1. rhombohedral BaTiO₃ (R3m), external pressure of 2.5 GPa: PW91 calculated smallest direct gap 2.760 eV; vs observed: BaTiO3 (P4mm) at ambient pressure: smallest direct gap = 3.05 eV (298 K, optical absorption)
2. TiTaW2 (P4/mmm): PET-OMat-S (machine-learned potential) shear modulus (Hill average) 37.22 GPa, Young's modulus (Hill average) 105.3 GPa, elastic constant C11 255.3 GPa, elastic constant C12 179.3 GPa, elastic constant C13 179.0 GPa, elastic constant C33 259.7 GPa
3. Sb₃Te₂S (P-3m1): r2SCAN+rVV10 volume 30.2 Å³/atom
4. KCu₄S₃ (P4/mmm): r2SCAN, for the best-conducting or the mean polarisation energy of the lowest plasmon for the best-conducting or the mean polarisation 1.05 eV
5. MgZnGaAl₃O₈ (R3m): PBEsol mean electron effective mass 0.33 m_e
6. BaPbSSe (R3m), (11-20) surface, 9.0 Å film: HSE06@PBE calculated band gap 2.65 eV
7. BaCa(CO₃)₂ (R-3): HSE06 calculated least direct gap 6.69 eV
8. half-Heusler HfPdSn (F-43m): r²SCAN density 10.60 g/cm³, energy above competing phases -172 meV/atom, cohesive energy 5.35 eV/atom
9. Ca in a 400 nm thick Ga₂₀In₁₆N₃₆ layer doped to 3 × 10¹⁶ cm⁻³: VASP (HSE06 on PBE+U geometries) level above the valence edge 0.4797 eV, open-circuit voltage 1.43 V
10. rocksalt CsF (Fm-3m): PBE hole mass (harmonic mean over directions) 2.180 m_e, shear modulus (Hill average) 9.53 GPa, Young's modulus (Hill average) 24.84 GPa, elastic constant C11 37.63 GPa, elastic constant C12 12.72 GPa; vs observed: shear modulus = 9.61 GPa (NaCl structure, polycrystal, 298 K, Voigt-Reuss-Hill average of single-crystal constants, from single-crystal elastic constants), Young's modulus = 25.41 GPa (NaCl structure, polycrystal, 298 K, Voigt-Reuss-Hill average of single-crystal constants, from single-crystal elastic constants), C11 = 50.8 GPa (300 K), C12 = 13.8 GPa (NaCl structure)
11. Na3Cr2H9 (R3): r²SCAN net magnetic moment 0.43 μB/atom
12. MgGaF3 (R3m): r2SCAN+rVV10 density 3.95 g/cm³, energy above competing phases 194 meV/atom, cohesive energy 4.42 eV/atom